Calculated properties

Calculations on Mg$_{2}$Cu$_{2}$Zn in Immm, #71 with r²SCAN yield a σ$_{abs}$/V for a small spherical nanoparticle in water at λ = 400–700 nm of 17 μm²/μm³ and a σ$_{abs}$/V for a small spherical nanoparticle in water at λ = 700–1350 nm of 2.2 μm²/μm³.
Calculations on Ga2GeSb in I-42d with r2SCAN+rVV10 yield a σ$_{abs}$/V for a small spherical nanoparticle in water at λ = 400–700 nm of 12 μm²/μm³ and a σ$_{abs}$/V for a small spherical nanoparticle in water at λ = 700–1350 nm of 17 μm²/μm³.
Calculations on CaWB$_{4}$ in Pbam, #55 with r²SCAN yield a σ$_{abs}$/V for a small spherical nanoparticle in water at λ = 400–700 nm of 11 μm²/μm³ and a σ$_{abs}$/V for a small spherical nanoparticle in water at λ = 700–1350 nm of 4.0 μm²/μm³.
With r²SCAN, we obtain for Ca$_{2}$MgCu$_{4}$Si$_{3}$ in P$\bar{4}$m2, #115 a σ$_{abs}$/V for a small spherical nanoparticle in water at λ = 400–700 nm of 23 μm²/μm³ and a σ$_{abs}$/V for a small spherical nanoparticle in water at λ = 700–1350 nm of 6.7 μm²/μm³.
Calculations on La$_{3}$Ir$_{7}$Cu$_{2}$ in R$\bar{3}$m, #166 with r²SCAN yield a σ$_{abs}$/V for a small spherical nanoparticle in water at λ = 400–700 nm of 13 μm²/μm³ and a σ$_{abs}$/V for a small spherical nanoparticle in water at λ = 700–1350 nm of 3.0 μm²/μm³.
Calculations on La3Pd4Al7 in C2/m with r²SCAN yield a σ$_{abs}$/V for a small spherical nanoparticle in water at λ = 400–700 nm of 18 μm²/μm³ and a σ$_{abs}$/V for a small spherical nanoparticle in water at λ = 700–1350 nm of 4.1 μm²/μm³.
Calculations on SrMg$_{9}$Pt$_{2}$ in I4$_{1}$/amd, #141 with r²SCAN yield a σ$_{abs}$/V for a small spherical nanoparticle in water at λ = 400–700 nm of 22 μm²/μm³ and a σ$_{abs}$/V for a small spherical nanoparticle in water at λ = 700–1350 nm of 3.3 μm²/μm³.
With r²SCAN, we obtain for MnCrN$_{2}$ in I$\bar{4}$2d, #122 a σ$_{abs}$/V for a small spherical nanoparticle in water at λ = 400–700 nm of 15 μm²/μm³ and a σ$_{abs}$/V for a small spherical nanoparticle in water at λ = 700–1350 nm of 4.7 μm²/μm³.
With r²SCAN, we obtain for SrLa$_{2}$Pd$_{9}$ in R$\bar{3}$m, #166 a σ$_{abs}$/V for a small spherical nanoparticle in water at λ = 400–700 nm of 15 μm²/μm³ and a σ$_{abs}$/V for a small spherical nanoparticle in water at λ = 700–1350 nm of 4.5 μm²/μm³.
With r²SCAN, we obtain for PdPt$_{2}$B in Imma, #74 a σ$_{abs}$/V for a small spherical nanoparticle in water at λ = 400–700 nm of 17 μm²/μm³ and a σ$_{abs}$/V for a small spherical nanoparticle in water at λ = 700–1350 nm of 5.0 μm²/μm³.
With r²SCAN, we obtain for Nb$_{4}$Mo$_{11}$B$_{20}$ in Immm, #71 a σ$_{abs}$/V for a small spherical nanoparticle in water at λ = 400–700 nm of 17 μm²/μm³ and a σ$_{abs}$/V for a small spherical nanoparticle in water at λ = 700–1350 nm of 3.0 μm²/μm³.
Calculations on V$_{2}$Ru$_{5}$P in Pbam, #55 with r²SCAN yield a σ$_{abs}$/V for a small spherical nanoparticle in water at λ = 400–700 nm of 6.1 μm²/μm³ and a σ$_{abs}$/V for a small spherical nanoparticle in water at λ = 700–1350 nm of 1.9 μm²/μm³.